Simulation summary

Sr2Zn(OH)6 [P21/c] by r²SCAN => highest LO frequency of the IR-active modes 3685 1/cm
GaAlSSe2 [Cc], -3% biaxial strain in the (001) plane by r²SCAN => lowest optical-branch frequency at the BZ center (negative for an imaginary mode) 66.75 1/cm
V2O5 [P1] by r2SCAN+rVV10 shifted to the HSE06 gap => refractive index in the long-wavelength limit 2.21, optical dielectric constant 4.90, RI at 589 nm 2.32, long-wavelength Δn 0.443, birefringence at a wavelength of 589 nm 0.512, reciprocal dispersive power 16; vs experiment: V2O5 (Pmmn): refractive index = 2.42, electronic permittivity = 4
CaLaAgTe3 [P21/m], H at an interstitial site (H(i)) by HSE => (+/-) CTL above the VBM 0.87 eV, (+/-) CTL below the CBM 0.39 eV